DFT results

| Formula | Space group | System | Method | Remark | Mean density of states in a window of roughly ±0.2 eV centred on EF [states/eV per atom] |
|---|---|---|---|---|---|
| Sc₃Ir₂In₃(101̄0) | P6̄2m | 12.8 Å film | hybrid DFT (HSE06) | doubtful | 0.518 |